First-principles data

C12H8N2Te4 (P-1), +1% biaxial strain in the (001) plane by HSE06+D3(BJ) → volume 12.7 A^3/atom
Al6PAs5 (P-4m2) by r2SCAN meta-GGA → volume 22.4 A^3/atom
CaHoCuS3 (Cmcm) by HSE06 hybrid DFT (remark: 4f levels left out) → computed direct band gap 2.44 eV
HfTiW14 (Cmmm) by r2SCAN meta-GGA → electronic density of states at the Fermi level N(E_F) 0.38 per eV per atom
Hf4FeP (P4/mcc) by r2SCAN with spin–orbit coupling → iron orbital moment m_orb for S ∥ c 0.061 μB
HfRhIr2 (P4/mmm) by r2SCAN meta-GGA → interband contribution to ε_2 at 3 eV 27, interband contribution to ε_2 at 5 eV 15
NiRuSi (Pnma) by r2SCAN meta-GGA → interband contribution to ε_2 at 0.5 eV 73, interband contribution to ε_2 at 0.75 eV 40, interband contribution to ε_2 at 1 eV 33, interband contribution to ε_2 at 1.25 eV 27, interband contribution to ε_2 at 1.5 eV 24, interband contribution to ε_2 at 2 eV 19
La5SbS4 (Immm) by r2SCAN+rVV10 → volume 27.2 A^3/atom
Sr2LaGaO5 (Fmmm), antisite lanthanum on the strontium sublattice, site 8g at 0.17 0 0, in the growth that favours it most by r2SCAN with HSE06 band edges (remark: further charges may be stable) → formation energy for E_F in the middle of the band gap -0.20 eV
CdIn4Sb4Se (R3m) by r2SCAN meta-GGA → volume 34.1 A^3/atom
NaTlW2O8 (P2/c) by r2SCAN with spin–orbit coupling → valence-band spin splitting 0.00 meV, α (VB spin splitting) 0.00 eV Å, spin splitting Δ_CB 0.00 meV, k-linear conduction-band spin-splitting coefficient 0.00 eV Å
KAlSbH (R3m), +2% biaxial strain in the (0001) plane by WC → computed band gap 1.70 eV
LaEu2Pt3Pb3 (Amm2) by r2SCAN meta-GGA → magnitude of C_Q(Eu) 68.3 MHz, highest pure quadrupole resonance frequency of europium 19.4 MHz
Y2Ru3Si5 (Ibam) by r2SCAN meta-GGA → volume 16.2 A^3/atom
ZrRh4Zn3 (R-3m) by r2SCAN meta-GGA → ⟨V_Bader⟩(Zr) 11.7 Å3, ⟨V_Bader⟩(Rh) 17.3 Å3, ⟨V_Bader⟩(Zn) 11.2 Å3
Ca3Cu2Zn2P4 (P-3m1), holes in the valence band by r2SCAN with spin–orbit coupling (remark: The undoped crystal's own electrons and holes change the coefficient by 10 μV/K or more up to 10¹⁸ per cm³ at 300 K, up to 10¹⁹ at 600 K and up to 10²⁰ at 900 K, and the second set's often at heavier doping and lower temperature too. Those values hang on the gap, and on giving electrons and holes the same relaxation time. r2SCAN usually makes a gap too narrow. HSE06 gives these bands a gap of 0.64 eV) → highest power factor normalised by the relaxation time at 300 K 6.9 ×10¹⁰ W/(m K² s), highest power factor normalised by the relaxation time at 600 K 13 ×10¹⁰ W/(m K² s), highest power factor normalised by the relaxation time at 900 K 18 ×10¹⁰ W/(m K² s)